DFT results

Sn8Te7Se in R3m, temperature: 300; DFT-r2SCAN; r2SCAN BTE 4ph share of heat-carrying phonon scattering at T = 300 K 20.0 %; Λ50 at 300 K (phonon BTE, r2SCAN) 4.5 nm